Simulation summary

* w-boron nitride in P6_3mc: PET-OMAD-S (machine-learned potential) unit-cell volume (4 atoms) 23.50 Å³
* tetragonal VTl6O5 in I4mm: PBE+U unit-cell volume 657.1 Å³, number of atoms in the cell 24, volume per atom 27.38 Å³
* Rb2AgCuF6 in Fm-3m: r²SCAN unit-cell volume (Z = 4) 606.4 Å³
* verneite (Al2Ca3Na2F14): r²SCAN unit-cell volume (Z = 4) 1062 Å³
* K3LaIrO6 in R-3c: GGA-PBEsol unit-cell volume (hexagonal axes, 66 atoms) 1104 Å³
* Cs2SiAsP in Ima2: GGA-PBEsol unit-cell volume (20 atoms) 671.4 Å³, volume per atom 33.57 Å³
* WO2 in R3m: vdW-DF-cx unit-cell volume (hexagonal axes) 102.5 Å³, number of atoms in the cell 9
* Sc3Si4Bi3 in Pmmm: r2SCAN+rVV10 unit-cell volume (10 atoms) 212.8 Å³, volume per atom 21.28 Å³
* tetragonal Ca3SbBrCl2 in P4/mmm: GGA-PBEsol unit-cell volume (7 atoms) 209.3 Å³
* monoclinic CoLa4N in C2/m: r2SCAN+rVV10 unit-cell volume 336.8 Å³, number of atoms in the cell 12
* trigonal MgB2Cl8 in P-3m1: PBE+D3(BJ) unit-cell volume 270.9 Å³, number of atoms in the cell 11
* SrMg3O4 in Cmmm: vdW-DF-cx unit-cell volume 185.9 Å³, number of formula units Z 2, volume per atom 11.62 Å³
* Sn2STe in P4/mmm: rSCAN unit-cell volume 114.9 Å³, number of atoms in the cell 4
* trigonal SnInAg in P3m1: GGA-PBE unit-cell volume (Z = 1) 72.16 Å³, volume per atom 24.05 Å³
* monoclinic Sr4Y2Se12P2 in P2_1: r²SCAN unit-cell volume (80 atoms) 2441 Å³
* NaNbO3 in R3c: DFT-LDA unit-cell volume (hexagonal axes) 345.7 Å³, number of formula units Z 6
* monoclinic mercury indium selenide in P2_1/m: HSE06+D3 unit-cell volume 379.3 Å³, number of formula units Z 2
* ZnAlON in Pca21: r²SCAN unit-cell volume 176.2 Å³, number of formula units Z 4, volume per atom 11.01 Å³
* tetragonal SnTc2Ti3 in P4/mmm: r²SCAN unit-cell volume (6 atoms) 96.60 Å³, volume per atom 16.10 Å³
* Gd3Ni3Zn in Cmcm: PBE+U unit-cell volume (28 atoms) 547.7 Å³, volume per atom 19.56 Å³
* RbKAuBr4 in Pmmm: r²SCAN unit-cell volume (Z = 1) 252.2 Å³
* rhombohedral Sr4N2HBr in R-3m: optB88-vdW unit-cell volume (hexagonal axes) 536.5 Å³, number of formula units Z 3
* tetragonal Sn2Ga2Ca3GeO12 in I4_1/acd: HSE unit-cell volume 1986 Å³, number of atoms in the cell 160
* tetragonal lithium hexafluorotitanate in I4/mmm: r2SCAN+rVV10 unit-cell volume (18 atoms) 238.9 Å³